Task: estimate the PBEsol result for ZnY3Mg3Si2 (P-62m, No. 189).
Answer: volume of the unit cell 188.7 Å³, number of atoms in the cell 9 and volume per atom 20.97 Å³

Task: estimate the PBEsol result for PdCsI3 (C2/m, No. 12).
Answer: conventional cell volume 845.7 Å³ and number of atoms in the cell 20

Q: What does GFN1-xTB (tight binding) give for SiC (silicon carbide) (R-3m, No. 166)?
A: The volume of the unit cell (hexagonal axes, 12 atoms) is 139.9 Å³.

Task: estimate the PET-OMat-S+D3(BJ) (machine-learned potential) result for HgBr2 (mercuric bromide) (Cmc21, No. 36).
Answer: unit cell volume 390.2 Å³, number of atoms in the cell 12 and volume per atom 32.51 Å³

Q: What does r²SCAN+rVV10 give for TlGeBrCl2 (Cm, No. 8)?
A: The conventional cell volume (Z = 2) is 310.1 Å³.

Q: What does r²SCAN+rVV10 give for CsLiY2S4 (Cmcm)?
A: The unit cell volume is 783.4 Å³ and the number of formula units Z is 4.

Q: What does HSE06 give for Sc4Ba3O9 (R-3, No. 148)?
A: The cell volume (hexagonal axes, Z = 3) is 688.3 Å³ and the volume per atom is 14.34 Å³.

Q: What does PBEsol give for SrLa2Te2F4 (I4/mmm)?
A: The conventional cell volume (Z = 2) is 368.4 Å³ and the volume per atom is 20.46 Å³.

Q: What does r2SCAN give for Bi2RuZr3Sc3 (P-62m, No. 189)?
A: The cell volume V is 208.3 Å³ and the number of formula units Z is 1.

Task: estimate the LDA result for YGe2SbTe5 (P3m1, No. 156).
Answer: unit cell volume 259.5 Å³, number of atoms in the cell 9 and volume per atom 28.84 Å³

Q: What does r²SCAN+D3(BJ) give for GaIn3Te2SeS (Cm, No. 8)?
A: The unit-cell volume is 502.5 Å³ and the number of formula units Z is 2.

Q: What does N12 give for Rb2KTaNb2O9 (P3m1)?
A: The unit cell volume (15 atoms) is 196.7 Å³ and the volume per atom is 13.11 Å³.

Q: What does PBEsol give for Ni2RuCo7 (P3m1, No. 156)?
A: The unit-cell volume is 107.3 Å³ and the number of atoms in the cell is 10.

Q: What does HSE06 give for ZnLiKS2 (I-4m2, No. 119)?
A: The unit cell volume is 208.7 Å³ and the number of formula units Z is 2.

Task: estimate the r2SCAN result for Zr2BTe (P63/mmc, No. 194).
Answer: unit cell volume (8 atoms) 155.3 Å³

Task: estimate the PBEsol result for L12 trinickel silicide.
Answer: unit cell volume 41.45 Å³ and number of formula units Z 1

Task: estimate the r2SCAN result for ZnAu2Pd3 (Cmmm, No. 65).
Answer: cell volume V 186.6 Å³, number of formula units Z 2 and volume per atom 15.55 Å³

Q: What does PET-OMat-S (machine-learned potential) give for In8Ga4PNSb10 (P3m1)?
A: The unit cell volume is 763.9 Å³ and the number of formula units Z is 1.

Task: estimate the PET-OMat-S (machine-learned potential) result for In2Pd3 (I4/mmm, No. 139).
Answer: unit cell volume (Z = 2) 175.0 Å³ and volume per atom 17.50 Å³

Q: What does r²SCAN+rVV10 give for Ba2Cs3SbBr4 (R-3m, No. 166)?
A: The unit cell volume (hexagonal axes) is 1342 Å³ and the number of formula units Z is 3.

Q: What does SOGGA give for Na2BrCl (P4/mmm, No. 123)?
A: The volume of the unit cell is 95.21 Å³ and the number of formula units Z is 1.

Q: What does PBE give for Cd2BeSe2Te (P3m1, No. 156)?
A: The conventional cell volume is 164.2 Å³ and the number of atoms in the cell is 6.

Q: What does r2SCAN give for BaGdPd2P2 (P63/mmc)?
A: The unit-cell volume (12 atoms) is 261.6 Å³.

Task: estimate the r2SCAN result for Zn3Se2Te (Imm2).
Answer: volume of the conventional unit cell (12 atoms) 295.0 Å³ and volume per atom 24.58 Å³